Q: What does PBE+D3(BJ) give for NaSbTe2 in #156?
A: The volume of the unit cell is 151.7 Å³ and the number of atoms in the cell is 4.

Q: What does r2SCAN+rVV10 give for Zn2PbSrO2S2 in #156?
A: The volume of the unit cell (8 atoms) is 152.7 Å³ and the volume per atom is 19.08 Å³.

Task: estimate the GGA-PBEsol result for NiPdCo in #156.
Answer: volume of the unit cell (3 atoms) 36.07 Å³

Task: estimate the PBE0 result for Gd5Si3 in #193.
Answer: volume of the unit cell (Z = 2) 410.1 Å³ and volume per atom 25.63 Å³

Task: estimate the r2SCAN meta-GGA result for Ni10LaCa in #191.
Answer: volume of the unit cell (12 atoms) 164.3 Å³ and volume per atom 13.69 Å³

Task: estimate the GGA-PBEsol result for BaSrFeBiO6 in F-43m (remark: not the ground state).
Answer: volume of the unit cell (Z = 4) 550.9 Å³

Task: estimate the GGA-PBEsol result for SnAu2Y in #225.
Answer: volume of the unit cell (Z = 4) 332.2 Å³

Task: estimate the r2SCAN+rVV10 result for AcOF in F-43m.
Answer: volume of the unit cell 208.8 Å³ and number of formula units Z 4